DFT results

tricopper silicide (Cu$_{3}$Si) (space group Pmmn) by r2SCAN, quasi-harmonic to first order => mean linear thermal expansion coefficient at room temperature from r2SCAN 17.0 ppm/°C, linear thermal expansivity α averaged from 300 K to 1000 K using the r2SCAN meta-GGA 17.8 ppm/°C, r2SCAN Grüneisen parameter γ at room temperature 2.41, (∂P/∂T)_V at room temperature (r2SCAN) 8.01 MPa/K; vs experimental value: Cu3Si (phase not stated): linear thermal expansion coefficient 14.6 10⁻⁶/K
Ir$_{4}$Co (space group I4/m) by r2SCAN, quasi-harmonic to first order => mean linear thermal expansion coefficient at room temperature from r2SCAN 7.0 ppm/°C, linear thermal expansivity α averaged from 300 K to 1000 K using the r2SCAN meta-GGA 7.4 ppm/°C, r2SCAN Grüneisen parameter γ at room temperature 2.33, (∂P/∂T)_V at room temperature (r2SCAN) 6.89 MPa/K